Calculated properties

Crystal & Symmetry & Functional & Remark & Result \\
\hline
NaNi3O6 & C2/m, no. 12 & r2SCAN+U & - & volume of the unit cell (Z = 2) 229.8 Å³; volume per atom 11.49 Å³ \\
Rb3CrO8 & I-42m, no. 121 & SevenNet-0+D3(BJ) (machine-learned potential) & - & volume of the unit cell (Z = 2) 381.1 Å³ \\
FeCuO3 & R-3, no. 148 & PET-OMat-S+D3(BJ) (machine-learned potential) & not the ground state & unit cell volume (hexagonal axes, Z = 6) 300.0 Å³ \\
C12H10N4O6 & C2/c, no. 15 & r2SCAN+rVV10 & - & volume of the unit cell (128 atoms) 1240 Å³ \\